DFT results

Q: What does SCAN give for monoclinic Mg₇Si₄O₁₄(OH)₂ (C2, no. 5)?
A: The unit cell volume is 533.0 Å³, the number of formula units Z is 2 and the volume per atom is 9.190 Å³.

Q: What does r²SCAN give for hexagonal HgCu (P6̄m2, no. 187)?
A: The unit cell volume is 34.33 Å³, the number of atoms in the cell is 2 and the volume per atom is 17.17 Å³.

Task: estimate the GGA-PBEsol result for orthorhombic CsLiAg₂Br₄ (I222, no. 23) (remark: doubtful: two programs disagree under PBEsol).
Answer: unit cell volume (16 atoms) 496.4 Å³

Task: estimate the r2SCAN+rVV10 result for Ga3AlN2Sb2 (R3m).
Answer: unit cell volume (hexagonal axes) 454.3 Å³ and number of formula units Z 3

Task: estimate the PET-OMat-S (machine-learned potential) result for tetragonal Ta₃PdZn₂ (P4/mmm, no. 123).
Answer: unit cell volume (6 atoms) 97.17 Å³

Q: What does optB88-vdW give for PtCoSi (P63/mmc)?
A: The unit cell volume (Z = 2) is 76.66 Å³ and the volume per atom is 12.78 Å³.

Task: estimate the GGA-PBE result for HfTiS4 (P21212).
Answer: unit cell volume 250.3 Å³ and number of formula units Z 2

Q: What does r2SCAN+rVV10 give for rhombohedral GaSiTe (R3̄m, no. 166)?
A: The unit cell volume (hexagonal axes, 18 atoms) is 478.8 Å³ and the volume per atom is 26.60 Å³.

Task: estimate the r2SCAN+D3(BJ) result for tetragonal lithium hydroxide (P4/nmm, no. 129) (remark: doubtful: two programs disagree under rev-vdW-DF2).
Answer: unit cell volume 49.11 Å³ and number of atoms in the cell 6

Q: What does SG4 give for Sr2Ag3In (Cm)?
A: The unit cell volume is 308.8 Å³ and the number of formula units Z is 2.

Q: What does rev-vdW-DF2 give for TiNbTe (P4/nmm)?
A: The unit cell volume (Z = 2) is 126.2 Å³ and the volume per atom is 21.03 Å³.

Q: What does PET-MAD-S 1.6 (machine-learned potential) give for cubic Cs₂SiCl₆ (Fm3̄m, no. 225)?
A: The unit cell volume (36 atoms) is 1086 Å³ and the volume per atom is 30.18 Å³.

Task: estimate the r²SCAN result for trigonal BaBiAsO₆ (P312, no. 149).
Answer: unit cell volume (Z = 1) 139.8 Å³

Q: What does PBE+U give for monoclinic CdFeF₅ (P2₁/c, no. 14)?
A: The unit cell volume (Z = 4) is 409.9 Å³.

Task: estimate the rSCAN result for tetragonal MgZrIn (P4/nmm, no. 129).
Answer: unit cell volume 135.5 Å³ and number of atoms in the cell 6

Q: What does r²SCAN give for monoclinic MgCdS₂ (C2/m, no. 12)?
A: The unit cell volume is 363.2 Å³ and the number of formula units Z is 4.